Calculated properties

* C8H16Au2N8Zn (C2/m), free holes: HSE06 with spin–orbit coupling Seebeck coefficient at 900 K and a carrier concentration of 1e+18 cm⁻³ 668 μV/K, Seebeck coefficient at 900 K and a carrier concentration of 1e+19 cm⁻³ 470 μV/K, Seebeck coefficient at 900 K and a carrier concentration of 1e+20 cm⁻³ 269 μV/K, Seebeck coefficient at 900 K and a carrier concentration of 1e+21 cm⁻³ 55 μV/K
* AgMgGaF6 (P-31c), holes: HSE06 with spin–orbit coupling (remark: The holes are so heavy that they may hop rather than move in bands, which the calculation assumes) Seebeck coefficient at 900 K and a carrier concentration of 1e+18 cm⁻³ 867 μV/K, Seebeck coefficient at 900 K and a carrier concentration of 1e+19 cm⁻³ 668 μV/K, Seebeck coefficient at 900 K and a carrier concentration of 1e+20 cm⁻³ 470 μV/K, Seebeck coefficient at 900 K and a carrier concentration of 1e+21 cm⁻³ 270 μV/K
* double perovskite Sr2LaBiO6, negative charge carriers (e⁻): HSE06 with spin–orbit coupling Seebeck coefficient at 900 K and a carrier concentration of 1e+18 cm⁻³ -640 μV/K, Seebeck coefficient at 900 K and a carrier concentration of 1e+19 cm⁻³ -443 μV/K, Seebeck coefficient at 900 K and a carrier concentration of 1e+20 cm⁻³ -259 μV/K, Seebeck coefficient at 900 K and a carrier concentration of 1e+21 cm⁻³ -113 μV/K
* AuBS2 (C2/c), free holes: HSE06 with spin–orbit coupling Seebeck coefficient at 900 K and a carrier concentration of 1e+18 cm⁻³ 656 μV/K, Seebeck coefficient at 900 K and a carrier concentration of 1e+19 cm⁻³ 458 μV/K, Seebeck coefficient at 900 K and a carrier concentration of 1e+20 cm⁻³ 264 μV/K, Seebeck coefficient at 900 K and a carrier concentration of 1e+21 cm⁻³ 91 μV/K
* PtS-type PtO, negative charge carriers (e⁻): r2SCAN with spin–orbit coupling (remark: The undoped crystal's own electrons and holes change the coefficient by 10 μV/K or more up to 10²⁰ per cm³ at 300 K, up to 10²¹ at 600 K and up to 10²¹ at 900 K, and the second set's often at heavier doping and lower temperature too. Those values, of which some even have their sign reversed, hang on the overlap, and on giving electrons and holes the same relaxation time. r2SCAN can close a real gap) Seebeck coefficient at 900 K and a carrier concentration of 1e+18 cm⁻³ 54 μV/K, Seebeck coefficient at 900 K and a carrier concentration of 1e+19 cm⁻³ 52 μV/K, Seebeck coefficient at 900 K and a carrier concentration of 1e+20 cm⁻³ 37 μV/K, Seebeck coefficient at 900 K and a carrier concentration of 1e+21 cm⁻³ -85 μV/K
* Ba4P2O (Cmce), free holes: HSE06 with spin–orbit coupling Seebeck coefficient at 900 K and a carrier concentration of 1e+18 cm⁻³ 749 μV/K, Seebeck coefficient at 900 K and a carrier concentration of 1e+19 cm⁻³ 552 μV/K, Seebeck coefficient at 900 K and a carrier concentration of 1e+20 cm⁻³ 355 μV/K, Seebeck coefficient at 900 K and a carrier concentration of 1e+21 cm⁻³ 168 μV/K
* Ba3Ag2S4 (barium silver sulfide) (C2/m), negative charge carriers (e⁻): r2SCAN with spin–orbit coupling Seebeck coefficient at 900 K and a carrier concentration of 1e+18 cm⁻³ -614 μV/K, Seebeck coefficient at 900 K and a carrier concentration of 1e+19 cm⁻³ -418 μV/K, Seebeck coefficient at 900 K and a carrier concentration of 1e+20 cm⁻³ -235 μV/K, Seebeck coefficient at 900 K and a carrier concentration of 1e+21 cm⁻³ -87 μV/K
* Bi2Sn3Te2S4 (R-3m), free holes: HSE06 with spin–orbit coupling Seebeck coefficient at 900 K and a carrier concentration of 1e+18 cm⁻³ 15 μV/K, Seebeck coefficient at 900 K and a carrier concentration of 1e+19 cm⁻³ 64 μV/K, Seebeck coefficient at 900 K and a carrier concentration of 1e+20 cm⁻³ 213 μV/K, Seebeck coefficient at 900 K and a carrier concentration of 1e+21 cm⁻³ 78 μV/K
* Sr3GeO (Pnma), electrons: r2SCAN with spin–orbit coupling (remark: The undoped crystal's own electrons and holes change the coefficient by 10 μV/K or more up to 10¹⁸ per cm³ at 600 K and up to 10¹⁹ at 900 K, and the second set's often at heavier doping and lower temperature too. Those values hang on the gap, and on giving electrons and holes the same relaxation time. r2SCAN usually makes a gap too narrow. HSE06 gives these bands a gap of 0.70 eV) Seebeck coefficient at 900 K and a carrier concentration of 1e+18 cm⁻³ -144 μV/K, Seebeck coefficient at 900 K and a carrier concentration of 1e+19 cm⁻³ -337 μV/K, Seebeck coefficient at 900 K and a carrier concentration of 1e+20 cm⁻³ -184 μV/K
* Sr3Hf2TiO9 (strontium hafnium titanium oxide) (P-3m1), negative charge carriers (e⁻): r2SCAN with spin–orbit coupling Seebeck coefficient at 900 K and a carrier concentration of 1e+18 cm⁻³ -763 μV/K, Seebeck coefficient at 900 K and a carrier concentration of 1e+19 cm⁻³ -565 μV/K, Seebeck coefficient at 900 K and a carrier concentration of 1e+20 cm⁻³ -368 μV/K, Seebeck coefficient at 900 K and a carrier concentration of 1e+21 cm⁻³ -180 μV/K
* Ba2AuAs (barium gold arsenide) (Fm-3m), free holes: HSE06 with spin–orbit coupling Seebeck coefficient at 900 K and a carrier concentration of 1e+18 cm⁻³ 222 μV/K, Seebeck coefficient at 900 K and a carrier concentration of 1e+19 cm⁻³ 501 μV/K, Seebeck coefficient at 900 K and a carrier concentration of 1e+20 cm⁻³ 320 μV/K, Seebeck coefficient at 900 K and a carrier concentration of 1e+21 cm⁻³ 144 μV/K
* CaMg2(SO4)3 (P63/m), holes: HSE06 with spin–orbit coupling (remark: The holes are so heavy that they may hop rather than move in bands, which the calculation assumes) Seebeck coefficient at 900 K and a carrier concentration of 1e+18 cm⁻³ 901 μV/K, Seebeck coefficient at 900 K and a carrier concentration of 1e+19 cm⁻³ 703 μV/K, Seebeck coefficient at 900 K and a carrier concentration of 1e+20 cm⁻³ 505 μV/K, Seebeck coefficient at 900 K and a carrier concentration of 1e+21 cm⁻³ 307 μV/K